DFT results

Ir2Si/3C-SiC(001) Schottky contact by r2SCAN with HSE06 band edges (remark: this method failed its lab check) => n-SBH 0.70 eV, p-SBH 1.52 eV
AlAs(110) [F-43m] contacted by Ti3Se4(10-10) [P63/m] by r2SCAN+rVV10 with HSE06 band edges (remark: this method failed a lab check: a barrier's change between two metals on one substrate) => n-SBH 0.730 eV, p-SBH 1.25 eV
SrTe(100) [Fm-3m] contacted by In(110) [I4/mmm] by r2SCAN+rVV10 with HSE06 band edges (remark: this method failed a lab check: a barrier's change between two metals on one substrate) => n-SBH 1.03 eV, p-SBH 1.17 eV
NbGa3 on InAs(001) by r2SCAN with HSE06 band edges (remark: this method failed its lab check) => n-SBH -0.38 eV, p-SBH 0.63 eV
Ho on 4H-SiC(000-1) by r2SCAN with HSE06 band edges (remark: this method failed its lab check; 4f levels left out) => n-SBH 2.19 eV, p-SBH 0.94 eV
PdPb2/Ge(001) Schottky contact by r2SCAN with HSE06 band edges (remark: this method failed its lab check) => n-SBH 0.66 eV, p-SBH -0.01 eV
HfGe2/O-terminated diamond(001) Schottky contact by r2SCAN with HSE06 band edges (remark: this method failed its lab check) => n-SBH 2.88 eV, p-SBH 2.42 eV
Ru/InAlAs2(110) Schottky contact by r2SCAN with HSE06 band edges (remark: this method failed a lab check: a barrier's change between two contacts on one III–V crystal; this method failed a lab check: a barrier's change between two nitrides or other such compounds on Si or Ge) => n-SBH 0.202 eV, p-SBH 1.16 eV
LiGaO2(010) covered by Cu(111) by r2SCAN+rVV10 with HSE06 band edges => n-SBH 1.73 eV
BaMg2Bi2(10-11) [P-3m1] contacted by Pt2Si(100) [I4/mmm] by r2SCAN+rVV10 with HSE06 band edges (remark: this method failed a lab check: a barrier's change between two metals on one substrate) => n-SBH 0.37 eV
InPS4(100) [I-4] contacted by Cu(110) [Fm-3m] by r2SCAN+rVV10 with HSE06 band edges (remark: this method failed a lab check: a barrier's change between two metals on one substrate) => n-SBH 1.65 eV, p-SBH 1.81 eV
Ru/α-Ga2O3(0001) Schottky contact by r2SCAN with HSE06 band edges (remark: this method failed its lab check) => n-SBH 1.43 eV, p-SBH 3.19 eV